Calculated properties

r²SCAN gives YRu3Ga2 (space group P6/mmm) a ρ of 8.67 g cm⁻³, a ΔE vs. competing phases of 62 meV per atom, an energy of cohesion of 5.15 eV atom⁻¹ and an electronic DOS g(E$_F$) of 0.66 per eV per atom.
r²SCAN predicts that CsLaHfO$_4$ (space group P4/nmm) has a ρ of 7.03 g cm⁻³ and an energy of cohesion of 6.51 eV atom⁻¹.
r²SCAN gives TlMn2Cl6 (space group Pc) a ρ of 3.83 g cm⁻³, a ΔE vs. competing phases of 48 meV per atom, an energy of cohesion of 3.19 eV atom⁻¹ and an electronic DOS g(E$_F$) of 0.13 per eV per atom.
r²SCAN predicts that tetragonal LaVO4 (space group I41/amd) has a ρ of 4.62 g cm⁻³ and an energy of cohesion of 6.61 eV atom⁻¹.
r²SCAN predicts that K$_2$TeO$_3$ (space group P$\bar{3}$) has a ρ of 3.49 g cm⁻³, a ΔE vs. competing phases of -104 meV per atom and an energy of cohesion of 3.72 eV atom⁻¹.
r2SCAN+rVV10 gives Tl3PbCl5 (space group P212121) a ρ of 6.43 g cm⁻³, a ΔE vs. competing phases of -1 meV per atom and an energy of cohesion of 3.16 eV atom⁻¹.
PBEsol gives NbMo (space group P4/mmm) (3 + 3 superlattice) a ρ of 9.615 g cm⁻³, an average nearest-neighbor distance of 2.754 Å, a lattice constant a of 3.185 Å, a c of 9.645 Å, an average bond length from Mo to its 8 closest atoms of 2.741 Å and an average bond length from Nb to its 8 closest atoms of 2.794 Å.
r²SCAN predicts that TlRu(PO4)2 (space group R-3) has a ρ of 4.82 g cm⁻³ and an energy of cohesion of 4.96 eV atom⁻¹.
r²SCAN gives cubic GeS (space group Fm$\bar{3}$m) a ρ of 4.43 g cm⁻³, a ΔE vs. competing phases of 163 meV per atom and an energy of cohesion of 3.56 eV atom⁻¹. In the lab, GeS (Pnma) shows a cohesive energy of 715 kJ/mol (heats of formation). In the lab, GeS (amorphous) shows a density of 3.31 g/cm³ (red-brown form, specific gravity).
r²SCAN predicts that Sr$_2$FeH$_6$ (space group Fm$\bar{3}$m) has a ρ of 3.88 g cm⁻³, a ΔE vs. competing phases of -140 meV per atom and an energy of cohesion of 3.05 eV atom⁻¹.
r2SCAN+rVV10 gives Cs$_3$KHBr$_5$ (space group P4mm) a ρ of 3.94 g cm⁻³, a ΔE vs. competing phases of 39 meV per atom and an energy of cohesion of 2.96 eV atom⁻¹.
r2SCAN+rVV10 gives NiTe (space group R$\bar{3}$m) a ρ of 7.84 g cm⁻³, an energy of cohesion of 3.85 eV atom⁻¹ and an electronic DOS g(E$_F$) of 0.509 per eV per atom. In the lab, NiTe (NiAs type, P63/mmc) shows a density of 8.5 g/cm³ (X-ray density, X-ray powder diffraction). In the lab, NiTe (P63/mmc) shows a cohesive energy of 660 kJ/mol (heats of formation).
r²SCAN gives ZrTa5B4C4 (space group R-3m) a ρ of 12.30 g cm⁻³, a ΔE vs. competing phases of 10 meV per atom, an energy of cohesion of 7.96 eV atom⁻¹ and an electronic DOS g(E$_F$) of 0.27 per eV per atom.
optB86b-vdW gives CsSbSe$_3$ (space group P$\bar{1}$) a ρ of 4.79 g cm⁻³ and a ΔE vs. competing phases of 28 meV per atom.
r2SCAN+rVV10 predicts that RbRu$_3$O$_6$ (space group Cmcm) has a ρ of 5.24 g cm⁻³, a ΔE vs. competing phases of 85 meV per atom, an energy of cohesion of 5.01 eV atom⁻¹ and an electronic DOS g(E$_F$) of 0.23 per eV per atom.
r2SCAN+rVV10 gives PtSeS (space group P2/m) a ρ of 8.42 g cm⁻³, a ΔE vs. competing phases of 4 meV per atom and an energy of cohesion of 4.41 eV atom⁻¹.